DFT-r2SCAN gives CdCr2Se3S [Imm2] an energy above hull of 8 meV/atom, a cohesive energy of 3.53 eV/atom and a density of 5.30 g/cm³. r²SCAN with HSE06's opening gives an a-SiO2/largely crystalline HfO2 stack with a dipole layer of 75% Ba/25% W oxide (remark: a learned potential made the glass) a calculated slab gap of 4.349 eV. r²SCAN + spin-orbit coupling predicts that Ca2BrCl3 [R-3m] has a valence spin splitting of 0.00 meV, a valence spin splitting coefficient α of 0.00 eV Å, a conduction spin splitting of 0.00 meV and a conduction spin splitting coefficient α of 0.00 eV Å. r²SCAN+rVV10 predicts that AuGaSe2 [P42/m] has a mean phonon frequency (Au) of 74 cm-1, a mean phonon frequency (Ga) of 169 cm-1 and a mean phonon frequency (Se) of 158 cm-1.